First-principles data

HSE06 gives CeTh4O10 (I4/mmm) a unit cell volume (Z = 2) of 426.3 Å³ and a volume per atom of 14.21 Å³.

r2SCAN gives alpha-BaCaAlF<sub>7</sub> a cell volume V of 538.8 Å³ and a number of formula units Z of 4.

r2SCAN predicts that Mn<sub>3</sub>CoP<sub>4</sub> (Pm) has a unit-cell volume (8 atoms) of 96.88 Å³.

MS-PBEl gives AuMnO<sub>2</sub> (C2/m) (remark: not the ground state) a unit cell volume of 102.2 Å³ and a number of formula units Z of 2.

MS0 gives Pb<sub>2</sub>SSe (R-3m) a unit cell volume (hexagonal axes) of 333.7 Å³ and a number of formula units Z of 3.

PBEsol predicts that K4SSe (P4/mmm) has a cell volume of 206.5 Å³ and a number of formula units Z of 1.

r2SCAN predicts that LaTcN<sub>3</sub> (C2/c) has a unit-cell volume (40 atoms) of 644.8 Å³.

r2SCAN predicts that Ac<sub>2</sub>Si<sub>2</sub>S<sub>7</sub> (P-1) has a cell volume (44 atoms) of 1068 Å³.

r2SCAN gives ZrAuGa<sub>2</sub> (P4/mmm) a cell volume V (4 atoms) of 69.84 Å³ and a volume per atom of 17.46 Å³.

r2SCAN gives MgHgS<sub>2</sub> (R3m) a unit cell volume (hexagonal axes) of 291.5 Å³, a number of formula units Z of 3 and a volume per atom of 24.29 Å³.

AM05 predicts that Sr<sub>2</sub>Pd<sub>2</sub>Ag (C2/m) has a cell volume of 236.2 Å³ and a number of formula units Z of 2.

r2SCAN gives Cs2K2ZnBi2 (R-3m) a volume of the unit cell (hexagonal axes, Z = 3) of 1043 Å³.

r2SCAN predicts that Hg2GeSiP4 (I-4) has a conventional cell volume of 348.0 Å³ and a number of formula units Z of 2.

rVV10 predicts that Ge<sub>2</sub>SSe (Pmn2<sub>1</sub>) has a unit cell volume of 188.6 Å³, a number of formula units Z of 2 and a volume per atom of 23.58 Å³.

r2SCAN gives CaIn<sub>2</sub>Sn (P4/mmm) a unit cell volume (Z = 1) of 104.3 Å³.

r2SCAN predicts that Gd<sub>15</sub>Bi<sub>16</sub>ScO<sub>48</sub> (R3) has a cell volume V (hexagonal axes) of 3775 Å³ and a number of atoms in the cell of 240.